DFT results

Q: What does PET-OMat-S (machine-learned potential) give for Na₃Ag₂Cl₅ [Immm, No. 71]?
A: The volume of the conventional unit cell is 451.7 Å³ and the number of atoms in the cell is 20.

Q: What does r2SCAN+rVV10 give for As₂Te₂Se [P2₁/c, No. 14]?
A: The volume of the conventional unit cell is 584.2 Å³ and the number of atoms in the cell is 20.

Task: estimate the r2SCAN result for Nb₃MoW₂Ru₃Ni₃ [P1̄, No. 2].
Answer: volume of the conventional unit cell 171.7 Å³, number of atoms in the cell 12 and volume per atom 14.31 Å³

Task: estimate the PBEsol result for Ir₂BiO₆ [P3̄1m, No. 162] (remark: not the ground state).
Answer: volume of the conventional unit cell 114.3 Å³, number of atoms in the cell 9 and volume per atom 12.70 Å³

Task: estimate the r2SCAN result for Th3WN6 [Cmc21].
Answer: volume of the conventional unit cell (Z = 4) 647.6 Å³

Q: What does PET-MAD-S 1.6 (machine-learned potential) give for MgScAuPt [P4mm, No. 99]?
A: The volume of the conventional unit cell is 71.23 Å³ and the number of atoms in the cell is 4.

Task: estimate the LDA result for NaIrSSe [R3m, No. 160].
Answer: volume of the conventional unit cell (hexagonal axes) 222.7 Å³ and number of formula units Z 3

Task: estimate the MACE-MPA-0 (machine-learned potential) result for MgLu₂TiO₆ [P4/mmm, No. 123].
Answer: volume of the conventional unit cell (10 atoms) 112.5 Å³ and volume per atom 11.25 Å³

Task: estimate the PBEsol result for Sc₃Ti₅N₈ [R3̄m, No. 166].
Answer: volume of the conventional unit cell (hexagonal axes) 475.4 Å³ and number of formula units Z 3

Q: What does PET-OMat-S (machine-learned potential) give for TaFe2B4 [Immm]?
A: The volume of the conventional unit cell (14 atoms) is 120.2 Å³.

Task: estimate the r2SCAN result for AlSiP [R3m, No. 160].
Answer: volume of the conventional unit cell (hexagonal axes) 368.3 Å³ and number of formula units Z 6

Q: What does r2SCAN+U+rVV10 give for Mo₂Br₃Cl₃ [Amm2, No. 38]?
A: The volume of the conventional unit cell is 445.8 Å³, the number of atoms in the cell is 16 and the volume per atom is 27.86 Å³.

Task: estimate the r2SCAN result for VSi [Cmmm, No. 65].
Answer: volume of the conventional unit cell (Z = 2) 50.92 Å³

Task: estimate the PET-OMat-S (machine-learned potential) result for Ga₂B₂As₃Sb [P3m1, No. 156].
Answer: volume of the conventional unit cell 157.5 Å³ and number of atoms in the cell 8

Task: estimate the r2SCAN result for Lu₄RuOs [P4/mmm, No. 123].
Answer: volume of the conventional unit cell 137.7 Å³ and number of atoms in the cell 6

Q: What does r2SCAN give for Cs₅AuAsP [R3m, No. 160]?
A: The volume of the conventional unit cell (hexagonal axes) is 944.0 Å³ and the number of formula units Z is 3.

Q: What does r2SCAN give for cubic iron diselenide?
A: The volume of the conventional unit cell is 192.1 Å³ and the number of formula units Z is 4.

Task: estimate the LDA result for Ta2RuNiSi2 [R-3m].
Answer: volume of the conventional unit cell (hexagonal axes) 287.1 Å³ and number of formula units Z 3

Q: What does MACE-MPA-0 (machine-learned potential) give for Ti₃Al₅ [Pmmm, No. 47]?
A: The volume of the conventional unit cell is 127.6 Å³ and the number of formula units Z is 1.

Task: estimate the r2SCAN result for Mg4VO5 [P-3m1].
Answer: volume of the conventional unit cell (Z = 1) 94.30 Å³ and volume per atom 9.430 Å³

Q: What does r2SCAN give for Cr9S14 [P6/m]?
A: The volume of the conventional unit cell (Z = 1) is 554.5 Å³ and the volume per atom is 24.11 Å³.

Task: estimate the r2SCAN+rVV10 result for GdBiBr₆ [R3, No. 146].
Answer: volume of the conventional unit cell (hexagonal axes, Z = 3) 841.4 Å³

Q: What does SevenNet-l3i5 (machine-learned potential) give for Pb₃MgSnS₅ [I4mm, No. 107]?
A: The volume of the conventional unit cell (20 atoms) is 505.8 Å³.

Q: What does MACE-MPA-0 (machine-learned potential) give for Th2PO2I [P4mm]?
A: The volume of the conventional unit cell (Z = 1) is 131.3 Å³ and the volume per atom is 21.89 Å³.

Task: estimate the r2SCAN result for NaRu₂(P₂O₇)₂ [P1̄, No. 2].
Answer: volume of the conventional unit cell (Z = 1) 255.6 Å³ and volume per atom 12.17 Å³

Q: What does r2SCAN give for Li₁₈CaMg₂Hf₆Zr₆N₂₄ [P3̄m1, No. 164]?
A: The volume of the conventional unit cell (57 atoms) is 592.8 Å³ and the volume per atom is 10.40 Å³.

Task: estimate the HSE06 result for Sr₄Pd₈Bi₃Sb [Fmm2, No. 42].
Answer: volume of the conventional unit cell 1574 Å³ and number of formula units Z 4

Q: What does PET-OMat-S+D3(BJ) (machine-learned potential) give for HgMg₃S₂Te₂ [P3m1, No. 156]?
A: The volume of the conventional unit cell is 222.2 Å³ and the number of atoms in the cell is 8.

Q: What does r2SCAN give for V₅Si₂B [I4/mcm, No. 140]?
A: The volume of the conventional unit cell (32 atoms) is 380.8 Å³.

Task: estimate the r2SCAN result for hcp osmium.
Answer: volume of the conventional unit cell 28.09 Å³ and number of atoms in the cell 2

Q: What does r2SCAN give for Cd₂ZnBeSe₄ [Pmn2₁, No. 31]?
A: The volume of the conventional unit cell is 383.2 Å³, the number of formula units Z is 2 and the volume per atom is 23.95 Å³.

Q: What does PBEsol give for SrAg₂Se₂ [P3̄m1, No. 164]?
A: The volume of the conventional unit cell is 118.8 Å³ and the number of atoms in the cell is 5.